First-principles data

Within PET-OMat-S (machine-learned potential), Ba3SeTe2 (space group Immm, #71) is found to have a cell volume (12 atoms) of 505.6 Å³ and a volume per atom of 42.13 Å³.
Within SevenNet-0 (machine-learned potential), schiavinatoite (BNbO4) is found to have a cell volume of 221.3 Å³, a number of formula units Z of 4 and a volume per atom of 9.222 Å³.